{"formula": "monoclinic CsTl2UBr6 (cesium thallium uranium bromide)", "sg": "P2_1/c", "xc": "r2SCAN+U", "field gradient Vzz (Cs) [×10²¹ V/m²]": -6.26, "field gradient's asymmetry (Cs)": 0.42, "quadrupole coupling size (Cs) [MHz]": 0.519, "highest NQR line (Cs) [MHz]": 0.109, "field gradient Vzz (Tl) [×10²¹ V/m²]": 3.61, "field gradient's asymmetry (Tl)": 0.29}
{"formula": "Be2Si2P3As", "sg": "C2", "xc": "DFT (LDA)", "hole mass (harmonic mean over directions) [m_e]": 0.283}
{"formula": "hexagonal CaLa5Sn3 intermetallic", "sg": "P6_3/mcm", "xc": "DFT-r2SCAN", "plasma frequency [eV]": 2.32, "rms Fermi velocity [×10⁵ m/s]": 3.46, "resistivity times mean free path [×10⁻¹⁶ Ω m²]": 33.7, "lowest plasma frequency [eV]": 1.67, "highest plasma frequency [eV]": 3.26, "resistivity times mean free path along best axis [×10⁻¹⁶ Ω m²]": 17.5}
{"formula": "cubic ZrMoZn4 intermetallic", "sg": "F-43m", "case": "+0.5% biaxial strain parallel to (111)", "xc": "DFT-HSE06", "lowest optical phonon at the zone centre (negative if imaginary) [cm⁻¹]": 92.91}